DFT results

r2SCAN+rVV10 run on a-Si–Zn–O (32.2 at.% Si, 1.7 at.% Zn and 66.1 at.% O) (remark: a learned potential made the glass) finished: density = 2.31 g/cm^3
HSE06 run on monoclinic CaGa2O4, Cr dopant on a Ga site finished: (0/-) thermodynamic transition level above the valence band edge = 4.57 eV, (0/-) thermodynamic transition level below the conduction band edge = 0.32 eV
r2SCAN run on filled skutterudite PrOs4P12 finished: volume-normalised absorption cross-section of a small spherical particle in water over 400–700 nm = 6.0 μm²/μm³, volume-normalised absorption cross-section of a small spherical particle in water over 700–1350 nm = 1.7 μm²/μm³
r2SCAN run on SrCu2Sn2 [C2/m], (40-1) surface, ending in Cu over SrSn2 finished: E_vac − E_F = 3.58 eV
r2SCAN run on Cs2Al2O(AsO4)2 [P-1, #2] finished: conduction-band effective mass = 0.49 m₀
r2SCAN run on ZnS [P3m1, #156] finished: largest longitudinal piezoelectric stress constant = 0.16 C/m², piezoelectric coefficient d_33 maximized over crystal orientation = 1.6 pC/N, largest shear piezoelectric strain coefficient = 2.7 pC/N, abs(d_h) = 0.1 pC/N, maximum longitudinal g coefficient = 21.2 mV m/N, maximum k_t² = 0.2 %
HSE06 run on La3RhSi3 [C2/m, #12] finished: magnitude of the largest La magnetic moment within atomic spheres = 0.18 μ_B
SevenNet-l3i5 (machine-learned potential) run on PdCu2Al3 [P4/mmm, #123] finished: formation energy = -0.43 eV atom⁻¹
r2SCAN run on double perovskite Sr2LuReO6 finished: asymptotic Curie temperature = -6.9 K
r2SCAN+U run on Sr2CrWO6 [P2_1/c, #14] (remark: without LO-TO splitting) finished: highest phonon wavenumber at q = 0 (without LO–TO splitting) = 848 cm^-1
r2SCAN+rVV10 run on HoCl2F [Immm] (remark: 4f levels left out) finished: formation energy relative to the convex hull = 54 meV per atom, density = 4.40 g/cm^3
HSE06 run on LiInSnTe3Se [P1, #1] finished: mean atomic volume = 33.6 A^3/atom
LDA run on MgAuBi [P6_3/mmc, #194] finished: formation energy = -0.13 eV atom⁻¹
r2SCAN+rVV10 run on SiSeS [Ima2, #46], temp. 300 K finished: median heat-carrier speed in the most thermally conductive direction = 4.3 km s⁻¹, median relaxation time τ of the heat carriers in the direction of maximum thermal conductivity = 4.8 ps
r2SCAN run on Cu6Zn5Ge [P2/m, #10] (remark: metallic, and in good metals electrons carry most of the heat) finished: K/μ = 4.14, P-wave velocity V_P = 4.48 km s⁻¹, transverse sound velocity = 1.91 km s⁻¹, average elastic wave velocity v_m = 2.16 km s⁻¹, Θ_D = 276 K, lower limit of lattice thermal conductivity = 0.85 W/(m·K)
r2SCAN run on CuBi2S4 [C2/m, #12] finished: formation energy = -0.33 eV atom⁻¹
HSE06 run on Nd3SbO7 [Cmcm, #63] (remark: 4f levels left out) finished: theoretical minimum direct band gap = 4.74 eV, theoretical band gap including spin-orbit coupling = 4.44 eV, theoretical minimum direct band gap with spin-orbit coupling = 4.73 eV
r2SCAN+rVV10 run on ZnSe0.378Te0.622 [F-43m, #216], randomly mixed alloy finished: mean atomic volume = 25.9 A^3/atom
r2SCAN+rVV10 run on C4H9ClO2S [P2_1/c, #14] finished: C44 = 11.5 GPa, C55 = 5.6 GPa, C66 = 4.6 GPa, C15 = -1.1 GPa, C25 = -4.9 GPa, C35 = -3.4 GPa
r2SCAN run on BiNiTeO6(10-10) [P-31c, #163], top layer Ni (out of NiTe), then 2 O, 2 O, Te (out of NiTe) and Bi2O4, from the bulk band edges finished: surface IP = 6.55 eV
r2SCAN run on Gd5Pb3 [P6_3/mcm, #193] (remark: without LO-TO splitting) finished: highest phonon wavenumber at q = 0 (without LO–TO splitting) = 145 cm^-1
r2SCAN+rVV10 run on ilmenite NaSbO3 [R-3, #148] finished: theoretical energy band gap = 3.62 eV [lab value: band gap = 3.6 eV (ilmenite)]
r2SCAN run on LaNi2GeP [P4/nmm, #129] finished: avg. Im ε_inter for λ from 800 to 2500 nm = 24
r2SCAN+rVV10 shifted to the HSE06 gap run on La2PbAt2 [P-3m1, #164] finished: n(0) = 3.55, electronic part of the relative permittivity (ε_el) = 12.6, refractive index at 589 nm = 2.57, zero-frequency electronic birefringence Δn(0) = 0.738, optical birefringence at 589 nm = 1.042, direct absorption onset at α = 1 μm⁻¹ = 0.70 eV
r2SCAN+rVV10 run on Ba5GeBi2 [Pnma, #62] finished: mean atomic volume = 41.8 A^3/atom
PBEsol run on Co3PdNi3 [I4mm, #107] finished: mean atomic volume = 11.1 A^3/atom
PBEsol run on Hg4CdSe4Te [Imm2, #44] finished: lowest zone-center optical phonon frequency (negative if imaginary) = 18.17 cm^-1
r2SCAN+rVV10 run on Tl4Au6S5 [P31m, #157] finished: S 3p-band center vs. VBM (occupied states) = -3.07 eV
r2SCAN run on Pd8Al2Sn [C2/m] finished: number of electrons in occupied 5p states per Sn atom = 2.5, barycentre of the filled part of the Sn 5p band referenced to the Fermi energy = -3.96 eV
HSE06 run on Mg5S3SeTe [Imm2] finished: mean atomic volume = 25.4 A^3/atom
r2SCAN run on Rb3EuSi2O7 [P6_3/mmc, #194] finished: Bader volume averaged over Rb sites = 24.9 Å^3, Bader volume averaged over Eu sites = 15.1 Å^3, Bader volume averaged over Si sites = 2.8 Å^3, Bader volume averaged over O sites = 16.7 Å^3
r2SCAN+rVV10 run on Cs3NpS4 [Cmmm] finished: unsigned on-site spin magnetic moment (Np, w/ SOC) = 2.18 μ_B, unsigned on-site spin magnetic moment (S, w/ SOC) = 0.10 μ_B